According to PET-OMat-S (machine-learned potential), Ca2PCl [R-3m, no. 166] has a GH of 19.90 GPa, a Hill Young's modulus EH of 49.95 GPa, a C11 of 73.75 GPa, a C12 of 22.57 GPa, a C13 of 16.82 GPa and a C33 of 51.99 GPa.
According to r2SCAN+U+rVV10, RaVHO2 [Cmcm] has a mass density of 7.21 g/cc and an energy relative to competing phases of -40 meV per atom.
According to r²SCAN, ZnCo2Se4 [P-3m1, no. 164] has a mean atomic volume of 20.1 A^3/atom.
At the HSE level, SrLaAlSnO6 [R3, no. 146] shows a mean atomic volume of 12.0 A^3/atom.
At the PET-OMAD-S (machine-learned potential) level, ThCr2Si2-type LaCo2Si2 shows a GH of 82.04 GPa, a Hill Young's modulus EH of 202.1 GPa, a C11 of 239.5 GPa, a C12 of 94.15 GPa, a C13 of 87.03 GPa and a C33 of 149.0 GPa.
According to DFT-LDA, rocksalt barium monotelluride (+0.75% strain applied along the [110] axis) has a hole effective mass (harmonic mean over directions) of 0.334 m_0, a ΔE vs. the undeformed cell of 0.268 meV per atom and a uniaxial tensile stress (negative in compression) of 0.279 GPa.
At the r²SCAN level, Rb2CuPtO4 [Cmmm, no. 65] shows a mass density of 6.94 g/cc, an energy relative to competing phases of 81 meV per atom and a cohesive energy (E_coh) of 3.83 eV atom⁻¹.
At the GGA-PBE level, Eu2Os3B5 [C2, no. 5] shows a mass density of 10.73 g/cc, an energy relative to competing phases of -51 meV per atom, a cohesive energy (E_coh) of 6.44 eV atom⁻¹ and a density of states at the Fermi level of 0.73 per eV per atom.
According to HSE, CaGeO3 (calcium metagermanate) [R-3, no. 148] has a formation energy per atom of -2.30 eV atom⁻¹. In experiments on CaGeO3 (triclinic, P-1), the formation enthalpy is -1285.3 kJ/mol, or -2.6642 eV/atom (298 K).
According to r2SCAN+rVV10, LiAsTe2 [C2/c, no. 15] has a min. optical phonon freq. (Γ point) of -73 1/cm and a highest phonon frequency at Γ with the non-analytical term correction of 245 1/cm.
According to r²SCAN, Heusler LuNi2Sn [Fm-3m] has a r2SCAN electron-phonon resistivity at room temperature in the lowest-resistivity direction of 46.18 μΩ·cm, a ρ_max/ρ_min over crystal directions in r2SCAN of 1, a Ziman resistivity ρe-ph at T = 77 K (r²SCAN) of 9.63 μΩ·cm, a r2SCAN relative temperature coefficient of the electron-phonon resistivity, d(ln ρ)/dT, at room temperature of 0.344 % per K, a τ_Drude (300 K, r2SCAN) of 6.6 fs and a Drude plasma frequency calculated with r2SCAN of 4.00 eV.
At the r²SCAN level, Li2TaVO6 [R3, no. 146] shows a mass density of 5.71 g/cc, an energy relative to competing phases of 55 meV per atom and a cohesive energy (E_coh) of 5.98 eV atom⁻¹.
According to r2SCAN+rVV10, PbSnS2 [R3m] has a formation energy per atom of -0.54 eV atom⁻¹.
At the r2SCAN+D4 level, SbS24I3 [R3m, no. 160] shows a mass density of 2.67 g/cc and an energy relative to competing phases of 3 meV per atom.
At the GGA-PBEsol level, a (101) slab of Bi2O2Se (bismuth oxyselenide) [I4/mmm, no. 139] (thickness t = 11.1 Å) shows a surface energy per unit area of 0.51 J m⁻².
According to GGA-PBEsol, ordered Sn0.5Si0.5O2 [P2, no. 3] (biaxially strained by +2% in the (001) plane) has a ΔE vs. the undeformed cell of 1.181 meV per atom and a ⟨σ∥⟩ (tension positive) of 0.912 GPa.
According to r2SCAN+rVV10, averaged at 300 K, Ca3In2P4 [Pnnm] has a direction-averaged hole mass of 0.37 m_0.
At the VASP (PBE+U) level, Al16Ga20N36 doped with barium shows a trap energy measured from the top of the valence band of 1.457 eV, a log10 of the capture coefficient for holes of -11.3 cm³/s, a peak temperature in the DLTS spectrum of 737 K and a Cn,rad of 0.130 10⁻¹³ cm³/s.
According to r2SCAN+rVV10, the (210) surface of BaPtGe [P213] has a workfunction of 3.17 eV.
According to r²SCAN, SmPO4 (samarium orthophosphate) [P6222, no. 180] has a max. principal κL (300 K, BTE, r2SCAN) of 5.95 W/m-K, a mean free path above which phonons carry half of the heat at room temperature (Boltzmann transport, r²SCAN) of 27.2 nm, a Tr(κL)/3 of the isotopically pure material at room temperature (BTE, r2SCAN functional) of 4.25 W/m-K and a four-phonon contribution to the total scattering rate of heat-carrying phonons at room temperature (BTE, r2SCAN) of 7 %.
At the r2SCAN+rVV10 level, NaBaSrPt [P3m1, no. 156] shows a net magnetization of 0.00 μB/atom.
According to GGA-PBEsol, a (100) slab of ordered Ge0.5Si0.5O2 [P-421m, no. 113] (thickness t = 8.6 Å) has a surface energy per unit area of 1.18 J m⁻².
According to r²SCAN, LaIrIn [Pnma, no. 62] has a net magnetization of 0.00 μB/atom.
At the r²SCAN level, NaLi2AsO4 [Pmn21] shows a mean atomic volume of 11.4 A^3/atom.
According to mBJ, Ba2InVO6 [Fm-3m] (remark: doubtful) has a hole effective mass (harmonic mean over directions) of 1.685 m_0.
According to PET-MAD-S 1.6 (machine-learned potential), InW3 [Fm-3m, no. 225] (remark: doubtful: the cell and its end members may not have kept one structure) has a ΔH_mix from the Im-3m end members W and In of 588.8 meV per atom.
At the r²SCAN level, Y2SiIBr [P3m1, no. 156] shows a mass density of 4.31 g/cc, an energy relative to competing phases of 3 meV per atom and a cohesive energy (E_coh) of 4.58 eV atom⁻¹.
According to AM05, TaMoC2 [P4/mmm, no. 123] (remark: without LO-TO splitting) has a highest-frequency Γ mode without LO–TO splitting of 615 1/cm.
According to revPBE, Mn2CoCuSb2 [P-4m2, no. 115] (biaxially strained by +3% in the (100) plane) has a density of electronic states g(E) within roughly 0.2 eV on either side of the Fermi level of 0.301 states/eV per atom, a DOS spin polarization near EF of 85.64 % and a largest local magnetic moment (spin contribution) of 3.737 μ_B.
At the r²SCAN level, NaZnAs [P-6m2, no. 187] shows a mass density of 4.01 g/cc and a cohesive energy (E_coh) of 2.31 eV atom⁻¹.
According to PET-MAD-S 1.6 (machine-learned potential), Al4N3As [R3m] has a mean atomic volume of 13.4 A^3/atom.
At the r²SCAN level, HfPtZn [Cmcm, no. 63] shows a formation energy per atom of -0.91 eV atom⁻¹.